Simulation summary

At the DFT-PBEsol level, RuRh4Al5 [P4/mmm] shows a density of states within about 0.2 eV of the Fermi level of 0.236 states/eV per atom, a shear modulus (Hill average) of 119.6 GPa, a Young's modulus (Hill average) of 302.5 GPa, an elastic constant C11 of 365.4 GPa, an elastic constant C12 of 140.8 GPa and an elastic constant C13 of 134.2 GPa.